With r2SCAN, we obtain for SmRh6Ge4 (space group P-6m2) an interband contribution to ε<sub>2</sub> at 0.5 eV of 38, an interband contribution to ε<sub>2</sub> at 0.75 eV of 43, an interband contribution to ε<sub>2</sub> at 1 eV of 35, an interband contribution to ε<sub>2</sub> at 1.25 eV of 30, an interband contribution to ε<sub>2</sub> at 1.5 eV of 28 and an interband contribution to ε<sub>2</sub> at 2 eV of 21.
Calculations on CaAuZn<sub>2</sub>Ga (space group No. 44) with r2SCAN yield an interband contribution to ε<sub>2</sub> at 3 eV of 6.3 and an interband contribution to ε<sub>2</sub> at 5 eV of 5.5.
With r2SCAN, we obtain for TaCo<sub>2</sub>B<sub>2</sub> (space group No. 11) an interband contribution to ε<sub>2</sub> at 0.5 eV of 55, an interband contribution to ε<sub>2</sub> at 0.75 eV of 32, an interband contribution to ε<sub>2</sub> at 1 eV of 27, an interband contribution to ε<sub>2</sub> at 1.25 eV of 35, an interband contribution to ε<sub>2</sub> at 1.5 eV of 41 and an interband contribution to ε<sub>2</sub> at 2 eV of 25.
With r2SCAN, we obtain for La<sub>2</sub>AgAu (space group No. 31) an interband contribution to ε<sub>2</sub> at 0.5 eV of 76, an interband contribution to ε<sub>2</sub> at 0.75 eV of 54, an interband contribution to ε<sub>2</sub> at 1 eV of 42, an interband contribution to ε<sub>2</sub> at 1.25 eV of 34, an interband contribution to ε<sub>2</sub> at 1.5 eV of 23 and an interband contribution to ε<sub>2</sub> at 2 eV of 13.
With r2SCAN, we obtain for Ba<sub>2</sub>SrGe<sub>6</sub> (space group No. 71) an interband contribution to ε<sub>2</sub> at 0.5 eV of 5.2, an interband contribution to ε<sub>2</sub> at 0.75 eV of 2.5, an interband contribution to ε<sub>2</sub> at 1 eV of 2.0, an interband contribution to ε<sub>2</sub> at 1.25 eV of 3.9, an interband contribution to ε<sub>2</sub> at 1.5 eV of 9.0 and an interband contribution to ε<sub>2</sub> at 2 eV of 12.
Calculations on Nb<sub>6</sub>RuIr<sub>5</sub> (space group No. 12) with r2SCAN yield an interband contribution to ε<sub>2</sub> at 0.5 eV of 54, an interband contribution to ε<sub>2</sub> at 0.75 eV of 28, an interband contribution to ε<sub>2</sub> at 1 eV of 15, an interband contribution to ε<sub>2</sub> at 1.25 eV of 8.2, an interband contribution to ε<sub>2</sub> at 1.5 eV of 7.9 and an interband contribution to ε<sub>2</sub> at 2 eV of 28.
With r2SCAN, we obtain for Zr<sub>5</sub>Fe<sub>3</sub> (space group No. 123) an interband contribution to ε<sub>2</sub> at 3 eV of 19 and an interband contribution to ε<sub>2</sub> at 5 eV of 11.
Calculations on Ba<sub>2</sub>GeSbAs (space group No. 11) with r²SCAN+rVV10 yield an interband contribution to ε<sub>2</sub> at 3 eV of 9.4 and an interband contribution to ε<sub>2</sub> at 5 eV of 7.8.
With r2SCAN, we obtain for BaCu<sub>2</sub>Zn<sub>2</sub> (space group No. 15) an interband contribution to ε<sub>2</sub> at 0.5 eV of 89, an interband contribution to ε<sub>2</sub> at 0.75 eV of 52, an interband contribution to ε<sub>2</sub> at 1 eV of 31, an interband contribution to ε<sub>2</sub> at 1.25 eV of 23, an interband contribution to ε<sub>2</sub> at 1.5 eV of 20 and an interband contribution to ε<sub>2</sub> at 2 eV of 12.
With r2SCAN, we obtain for Ti<sub>8</sub>AlC<sub>4</sub> (space group No. 87) an interband contribution to ε<sub>2</sub> at 3 eV of 15 and an interband contribution to ε<sub>2</sub> at 5 eV of 9.4.
Calculations on Rh<sub>5</sub>IrAl<sub>6</sub> (space group No. 65) with r2SCAN yield an interband contribution to ε<sub>2</sub> at 3 eV of 12 and an interband contribution to ε<sub>2</sub> at 5 eV of 5.3.
Calculations on Ir (space group P63/mmc) with r2SCAN yield an interband contribution to ε<sub>2</sub> at 3 eV of 18 and an interband contribution to ε<sub>2</sub> at 5 eV of 8.7.